{"formula": "indium gallium iridium oxide In12Ga4Ir2O15", "sg": "Pnn2", "xc": "r2SCAN meta-GGA", "volume [Å³ per atom]": 15.2}
{"formula": "nickel gold telluride Ni2AuTe3", "sg": "P-3m1", "xc": "r2SCAN meta-GGA", "states at the Fermi level [per eV per atom]": 0.33}
{"formula": "VCrMnSi", "sg": "F-43m", "xc": "DFT (PBEsol)", "bulk modulus [GPa]": 221}
{"formula": "intermetallic Ti5Al2", "sg": "C2/m", "case": "at a pressure of 3 GPa", "xc": "r2SCAN meta-GGA", "remark": "without LO-TO splitting", "top optical phonon [cm⁻¹]": 340}
{"formula": "Sr2SnS5", "sg": "P21212", "xc": "r²SCAN with spin–orbit coupling", "valence spin splitting [meV]": 1, "conduction spin splitting [meV]": 0.00}
{"formula": "YPd", "sg": "Cmcm", "case": "+1.2% uniaxial strain along [010]", "xc": "OFR2", "volume [Å³ per atom]": 21.8}
{"formula": "La2CuGa", "sg": "Pmm2", "xc": "DFT (PBEsol)", "lowest optical phonon at the zone centre (negative if imaginary) [cm⁻¹]": 55.54, "electron-phonon coupling constant λ": 0.734, "electrons' mean free path at 300 K [nm]": 2.272}
{"formula": "K2LiMnCl5", "sg": "Cmc21", "xc": "r²SCAN+U+rVV10", "mean Bader charge (K) [e]": 0.86, "mean Bader charge (Li) [e]": 0.91, "mean Bader charge (Mn) [e]": 1.42, "mean Bader charge (Cl) [e]": -0.81}